DFT results

Task: estimate the DFT (r2SCAN) result for AlZnNb (space group Amm2).
Answer: elastic modulus c$_{44}$ 114 GPa, elastic modulus c$_{55}$ 110 GPa and elastic modulus c$_{66}$ 112 GPa

Task: estimate the DFT (r2SCAN) result for Ni$_{7}$Fe$_{2}$Y$_{3}$ (space group R$\bar{3}$m).
Answer: resistivity × MFP, worst axis 35.8 ×10⁻¹⁶ Ω m²

Q: What does DFT (r2SCAN) give for Pa$_{2}$Li$_{3}$KS$_{6}$ (space group C2/m)?
A: The local magnetic moment on Pa is 0.88 μ_B.

Q: What does r2SCAN+rVV10 give for a NbRh$_{3}$ (100)/GaSb (100) stack (remark: this method failed a lab check: work of separation)?
A: The work of separation is 3.35 J m⁻².

Q: What does r2SCAN+rVV10 with HSE06 band edges give for the Bi vacancy ($\mathrm{V_{Bi}}$) in Bi$_{2}$GeS$_{4}$ (space group R$\bar{3}$m) (defect formation energy minimized over growth conditions) (remark: further charges may be stable; By its imaginary polar vibration the perfect crystal would distort at 0 K, and these numbers are for the undistorted form)?
A: The defect formation energy at the valence band maximum (q = +3) is 0.39 eV, the defect formation energy at the valence band maximum (q = +2) is 0.80 eV, the defect formation energy at the valence band maximum (q = +1) is 1.25 eV, the defect formation energy at the valence band maximum (q = 0) is 2.41 eV and the defect formation energy at the valence band maximum (q = -3) is 2.52 eV.

Task: estimate the r2SCAN+rVV10 result for the (100) facet of VCsSSe$_{2}$ (space group P$\bar{1}$) (10.9 Å slab).
Answer: surface ionization potential (IP) 3.79 eV

Task: estimate the r2SCAN+rVV10 result for Bi$_{3}$AsS$_{6}$ (space group P2$_{1}$/m).
Answer: calculated electronic band gap of a single layer 1.22 eV, calculated lowest single-layer direct bandgap 1.24 eV and calculated monolayer band gap with spin-orbit coupling 1.09 eV

Task: estimate the DFT-PBEsol result for the neutral Li vacancy ($\mathrm{V_{Li}}$) in Li$_{2}$RbF$_{3}$ (space group I4/mmm) (supercell of 30 atoms).
Answer: total spin moment per cell 1 μ_B and maximum local spin moment 0.112 μ_B

Q: What does r2SCAN+U+rVV10 give for NH$_{4}$FePO$_{4}$·H$_{2}$O (space group Pc)?
A: The slope of E$_{g}$ versus pressure is 73.6 meV/GPa, the calculated hydrostatic deformation potential of the gap (dE_g/dlnV) is -3.86 eV, the calculated direct band gap deformation potential ∂E$_{g}$,dir/∂ln V is -3.89 eV, the logarithmic volume derivative of the magnetic moment is 0.02 and the bulk modulus of elasticity is 52.5 GPa.

Task: estimate the hybrid DFT (HSE06) result for KCN$_{4}$HO$_{5}$ (space group Cc).
Answer: calculated energy gap 4.51 eV

Q: What does PET-OMat-S (machine-learned potential) give for lead diselenide (space group Fd$\bar{3}$m)?
A: The highest zone-center phonon frequency of the computed cell is 156.6 cm^-1.

Q: What does DFT (r2SCAN) give for PdZrAs (space group P$\bar{6}$2m)?
A: The resistivity × MFP, worst axis is 26.0 ×10⁻¹⁶ Ω m² and the spin polarization of the current is -14 %.

Task: estimate the DFT (r2SCAN) result for LiBaNb2O6F (space group I-4m2).
Answer: EFG tensor eigenvalue V$_{zz}$ for Li 0.21 ×10²¹ V/m², EFG asymmetry parameter η at the Li site 0.00, magnitude of the Li quadrupole coupling constant 0.199 MHz, highest NQR transition frequency for Li 0.099 MHz, EFG tensor eigenvalue V$_{zz}$ for Ba -4.61 ×10²¹ V/m² and EFG asymmetry parameter η at the Ba site 0.00

Task: estimate the DFT (r2SCAN) result for Ni$_{14}$TiSi (space group P4/mmm).
Answer: resistivity × MFP, worst axis 14.6 ×10⁻¹⁶ Ω m² and spin polarization of the current 39 %

Q: What does hybrid DFT (HSE06) give for FeTi$_{4}$ (space group I4/m) (pressure: 3 GPa)?
A: The lowest optical phonon frequency at Γ (imaginary shown as negative) is -28.69 cm^-1.

Task: estimate the DFT (r2SCAN) result for Nb$_{9}$ZrBa$_{4}$O$_{18}$ (space group I4/mmm).
Answer: spectral width of the hyperbolic region 0.39 eV, chroma 14, CIE L* 65, a* value 0.00, yellowness (b*) 14 and smallest eigenvalue of the plasma frequency tensor 0.91 eV